ScMg<sub>3</sub>Ni<sub>4</sub> [P4/mmm, no. 123] by r2SCAN → plasma frequency 5.01 eV, v<sub>F</sub>,rms 5.72 ×10⁵ m/s, product of electrical resistivity ρ and carrier mean free path λ 12.3 ×10⁻¹⁶ Ω m², smallest principal plasma frequency 4.93 eV, largest principal plasma frequency 5.16 eV, ρλ product along the best axis 12.2 ×10⁻¹⁶ Ω m²
YMg<sub>4</sub>Ag<sub>2</sub> [P4<sub>2</sub>/mnm, no. 136] by r2SCAN → plasma frequency 4.82 eV, v<sub>F</sub>,rms 5.98 ×10⁵ m/s, product of electrical resistivity ρ and carrier mean free path λ 13.6 ×10⁻¹⁶ Ω m², smallest principal plasma frequency 4.39 eV, largest principal plasma frequency 5.58 eV, ρλ product along the best axis 10.4 ×10⁻¹⁶ Ω m²
Sr<sub>2</sub>LaPd [P4/nmm, no. 129] by r2SCAN → plasma frequency 2.33 eV, v<sub>F</sub>,rms 3.62 ×10⁵ m/s, smallest principal plasma frequency 0.90 eV, largest principal plasma frequency 2.78 eV
LiIn2PaTe4 [P2/m] by r²SCAN+rVV10 → plasma frequency 0.29 eV, v<sub>F</sub>,rms 1.05 ×10⁵ m/s, product of electrical resistivity ρ and carrier mean free path λ 748 ×10⁻¹⁶ Ω m², smallest principal plasma frequency 0.18 eV, largest principal plasma frequency 0.41 eV, ρλ product along the best axis 433 ×10⁻¹⁶ Ω m²
Zr<sub>4</sub>PtC<sub>2</sub> [Cmcm, no. 63] by r2SCAN → plasma frequency 3.28 eV, v<sub>F</sub>,rms 4.06 ×10⁵ m/s, product of electrical resistivity ρ and carrier mean free path λ 19.6 ×10⁻¹⁶ Ω m², smallest principal plasma frequency 1.66 eV, largest principal plasma frequency 4.86 eV, ρλ product along the best axis 9.38 ×10⁻¹⁶ Ω m²
Ti<sub>6</sub>Pd<sub>5</sub>Al [Immm, no. 71] by r2SCAN → plasma frequency 3.64 eV, v<sub>F</sub>,rms 3.15 ×10⁵ m/s, product of electrical resistivity ρ and carrier mean free path λ 12.6 ×10⁻¹⁶ Ω m², smallest principal plasma frequency 3.17 eV, largest principal plasma frequency 3.95 eV, ρλ product along the best axis 11.3 ×10⁻¹⁶ Ω m²
Ca<sub>3</sub>Pt<sub>3</sub>Zn [Cmcm, no. 63] by r2SCAN → plasma frequency 3.71 eV, v<sub>F</sub>,rms 5.81 ×10⁵ m/s, product of electrical resistivity ρ and carrier mean free path λ 21.7 ×10⁻¹⁶ Ω m², smallest principal plasma frequency 3.34 eV, largest principal plasma frequency 4.08 eV, ρλ product along the best axis 19.0 ×10⁻¹⁶ Ω m²
Mg<sub>4</sub>RhCu [P4/mmm, no. 123] by r2SCAN → plasma frequency 6.03 eV, v<sub>F</sub>,rms 9.39 ×10⁵ m/s, product of electrical resistivity ρ and carrier mean free path λ 13.2 ×10⁻¹⁶ Ω m², smallest principal plasma frequency 5.54 eV, largest principal plasma frequency 6.27 eV, ρλ product along the best axis 12.3 ×10⁻¹⁶ Ω m²
Tm2Fe2Si2C [C2/m] by r2SCAN → plasma frequency 1.58 eV, v<sub>F</sub>,rms 2.11 ×10⁵ m/s, product of electrical resistivity ρ and carrier mean free path λ 46.2 ×10⁻¹⁶ Ω m², smallest principal plasma frequency 1.28 eV, largest principal plasma frequency 1.77 eV, ρλ product along the best axis 37.0 ×10⁻¹⁶ Ω m²
Y<sub>2</sub>RhAu [P4/mmm, no. 123] by r2SCAN → plasma frequency 6.04 eV, v<sub>F</sub>,rms 7.59 ×10⁵ m/s, product of electrical resistivity ρ and carrier mean free path λ 10.5 ×10⁻¹⁶ Ω m², smallest principal plasma frequency 6.01 eV, largest principal plasma frequency 6.05 eV, ρλ product along the best axis 10.3 ×10⁻¹⁶ Ω m²
Sr<sub>2</sub>Ca<sub>3</sub>Zn<sub>2</sub> [C2/m, no. 12] by r2SCAN → plasma frequency 2.72 eV, v<sub>F</sub>,rms 3.82 ×10⁵ m/s, product of electrical resistivity ρ and carrier mean free path λ 28.6 ×10⁻¹⁶ Ω m², smallest principal plasma frequency 1.86 eV, largest principal plasma frequency 3.26 eV, ρλ product along the best axis 21.0 ×10⁻¹⁶ Ω m²
Sc2Pd3Zn [P-3m1] by r2SCAN → plasma frequency 4.69 eV, v<sub>F</sub>,rms 5.38 ×10⁵ m/s, product of electrical resistivity ρ and carrier mean free path λ 12.7 ×10⁻¹⁶ Ω m², smallest principal plasma frequency 4.54 eV, largest principal plasma frequency 4.99 eV, ρλ product along the best axis 11.2 ×10⁻¹⁶ Ω m²
Li<sub>5</sub>Cu<sub>4</sub>P<sub>6</sub> [Immm, no. 71] by r2SCAN → plasma frequency 4.02 eV, v<sub>F</sub>,rms 6.39 ×10⁵ m/s, product of electrical resistivity ρ and carrier mean free path λ 20.1 ×10⁻¹⁶ Ω m², smallest principal plasma frequency 3.64 eV, largest principal plasma frequency 4.58 eV, ρλ product along the best axis 15.5 ×10⁻¹⁶ Ω m²
Ni<sub>6</sub>PtCu<sub>2</sub> [C2/m, no. 12] by r2SCAN → plasma frequency 5.12 eV, v<sub>F</sub>,rms 3.36 ×10⁵ m/s, product of electrical resistivity ρ and carrier mean free path λ 9.27 ×10⁻¹⁶ Ω m², smallest principal plasma frequency 4.84 eV, largest principal plasma frequency 5.41 eV, ρλ product along the best axis 7.99 ×10⁻¹⁶ Ω m²
Mg4CuAu5 [P4/mmm] by r2SCAN → plasma frequency 7.77 eV, v<sub>F</sub>,rms 12.2 ×10⁵ m/s, product of electrical resistivity ρ and carrier mean free path λ 10.3 ×10⁻¹⁶ Ω m², smallest principal plasma frequency 7.50 eV, largest principal plasma frequency 7.91 eV, ρλ product along the best axis 9.76 ×10⁻¹⁶ Ω m²
MgCu<sub>4</sub>P<sub>3</sub> [P4/mmm, no. 123] by r2SCAN → plasma frequency 3.92 eV, v<sub>F</sub>,rms 6.30 ×10⁵ m/s, product of electrical resistivity ρ and carrier mean free path λ 21.6 ×10⁻¹⁶ Ω m², smallest principal plasma frequency 3.74 eV, largest principal plasma frequency 4.01 eV, ρλ product along the best axis 20.8 ×10⁻¹⁶ Ω m²
Hf12TiN7 [R-3] by r2SCAN → plasma frequency 2.15 eV, v<sub>F</sub>,rms 2.20 ×10⁵ m/s, product of electrical resistivity ρ and carrier mean free path λ 25.1 ×10⁻¹⁶ Ω m², smallest principal plasma frequency 2.03 eV, largest principal plasma frequency 2.39 eV, ρλ product along the best axis 20.5 ×10⁻¹⁶ Ω m²
Sc<sub>2</sub>Pt [Pnma, no. 62] by r2SCAN → plasma frequency 2.15 eV, v<sub>F</sub>,rms 1.91 ×10⁵ m/s, product of electrical resistivity ρ and carrier mean free path λ 21.7 ×10⁻¹⁶ Ω m², smallest principal plasma frequency 1.62 eV, largest principal plasma frequency 2.50 eV, ρλ product along the best axis 16.5 ×10⁻¹⁶ Ω m²
Sc<sub>4</sub>PtSnO [Cmcm, no. 63] by r2SCAN → plasma frequency 1.59 eV, v<sub>F</sub>,rms 2.00 ×10⁵ m/s, product of electrical resistivity ρ and carrier mean free path λ 44.0 ×10⁻¹⁶ Ω m², smallest principal plasma frequency 1.07 eV, largest principal plasma frequency 1.79 eV, ρλ product along the best axis 34.9 ×10⁻¹⁶ Ω m²
Ba2PdPt3Ga4 [P-4m2] by r2SCAN → plasma frequency 4.11 eV, v<sub>F</sub>,rms 5.19 ×10⁵ m/s, product of electrical resistivity ρ and carrier mean free path λ 15.7 ×10⁻¹⁶ Ω m², smallest principal plasma frequency 2.43 eV, largest principal plasma frequency 4.73 eV, ρλ product along the best axis 11.7 ×10⁻¹⁶ Ω m²
SrAuScS<sub>3</sub> [P2<sub>1</sub>/m, no. 11] by r2SCAN → plasma frequency 0.29 eV, v<sub>F</sub>,rms 2.36 ×10⁵ m/s, smallest principal plasma frequency 0.05 eV, largest principal plasma frequency 0.46 eV, ρλ product along the best axis 689 ×10⁻¹⁶ Ω m²
LaPtAuAl<sub>5</sub> [Imm2, no. 44] by r2SCAN → plasma frequency 4.58 eV, v<sub>F</sub>,rms 7.29 ×10⁵ m/s, product of electrical resistivity ρ and carrier mean free path λ 17.8 ×10⁻¹⁶ Ω m², smallest principal plasma frequency 4.16 eV, largest principal plasma frequency 4.83 eV, ρλ product along the best axis 16.1 ×10⁻¹⁶ Ω m²
Hf<sub>3</sub>Rh<sub>4</sub>Cu [Pmmm, no. 47] by r2SCAN → plasma frequency 4.18 eV, v<sub>F</sub>,rms 6.20 ×10⁵ m/s, product of electrical resistivity ρ and carrier mean free path λ 17.9 ×10⁻¹⁶ Ω m², smallest principal plasma frequency 3.36 eV, largest principal plasma frequency 5.37 eV, ρλ product along the best axis 10.8 ×10⁻¹⁶ Ω m²
Sr2CaPtO6 [P21/c] by r2SCAN → plasma frequency 1.27 eV, v<sub>F</sub>,rms 1.51 ×10⁵ m/s, product of electrical resistivity ρ and carrier mean free path λ 50.3 ×10⁻¹⁶ Ω m², smallest principal plasma frequency 1.23 eV, largest principal plasma frequency 1.29 eV, ρλ product along the best axis 49.1 ×10⁻¹⁶ Ω m²